Computed values

Compound; Space group; Theory; Result
K₂Ag₂HfS₄; C222; r2SCAN+rVV10; normalized first moment of the occupied S 3p projected density of states about the VBM -2.37 eV
TlAgCuBr₃; P2₁/m; r2SCAN+rVV10; "normalized first moment of the occupied Cu 3d projected density of states about the VBM -1.09 eV; per-atom electron population of the occupied Br(4p) states 5.5; normalized first moment of the occupied Br 4p projected density of states about the VBM -3.16 eV"